scandium aluminate (ScAlO₃) (R3m) was studied in r2SCAN, where its formation enthalpy equals -3.54 eV atom⁻¹.
GaBa₂SiC₆ (P6̄m2) was studied in PBEsol, where its formation enthalpy equals -0.28 eV atom⁻¹.